Computed values

Tellurium replacing antimony in Li3DySb2 (No. 164) was studied in r2SCAN with HSE06 band edges (remark: 4f levels left out), where its (0/+1) charge transition level above the VBM equals 0.12 eV and its (0/+1) charge transition level below the CBM equals 0.01 eV.

Ti vacancy in In2Ti2O7 (C2/m) was studied in r2SCAN with HSE06 band edges (remark: further charges may be stable), where its (−1/0) charge transition level above the VBM equals 2.47 eV, its (−1/0) charge transition level below the CBM equals 2.39 eV, its (−2/−1) charge transition level above the VBM equals 2.71 eV, its (−2/−1) charge transition level below the CBM equals 2.16 eV, its (−4/−2) charge transition level above the VBM equals 3.15 eV and its (−4/−2) charge transition level below the CBM equals 1.72 eV.

Calcium on the gallium site in Ca3Ga2P4 (No. 15) was studied in r2SCAN with HSE06 band edges, where its (−1/0) charge transition level above the VBM equals 0.01 eV and its (−1/0) charge transition level below the CBM equals 1.67 eV.

Within r2SCAN with HSE06 band edges, O vacancy in low-temperature monoclinic BaBiO3 (P21/c) (site 4e at 0.21 0.73 0.46) (remark: further charges may be stable) is found to have a (0/+2) charge transition level above the VBM of 0.47 eV and a (0/+2) charge transition level below the CBM of 0.23 eV.

La on Zr's site next to Si on Hf's site in HfZrO4 (Pc) (an ordered alloy) was studied in hybrid DFT (HSE06) (remark: the host may rearrange around La_Zr–Si_Hf(+1); the host may rearrange around La_Zr–Si_Hf(+2)), where its (+1/+2) charge transition level above the VBM equals 0.42 eV and its (+1/+2) charge transition level below the CBM equals 5.16 eV.

Within r2SCAN+rVV10 with HSE06 band edges, vanadium replacing zirconium in beta-zirconium nitride bromide is found to have a (0/+1) charge transition level above the VBM of 1.57 eV, a (0/+1) charge transition level below the CBM of 0.80 eV, a (−1/0) charge transition level above the VBM of 1.60 eV and a (−1/0) charge transition level below the CBM of 0.76 eV.

Within hybrid DFT (HSE06), cadmium on the cesium site in CsCdAsSe3 (No. 14) (remark: further charges may be stable) is found to have a (−1/+1) charge transition level above the VBM of 1.77 eV and a (−1/+1) charge transition level below the CBM of 1.06 eV.

Within hybrid DFT (HSE06), N on S's site in LaBiCu2O2S2 (P4mm) (site 1a at 0 0 0.51) is found to have a (−1/0) charge transition level above the VBM of 0.57 eV and a (−1/0) charge transition level below the CBM of 0.85 eV.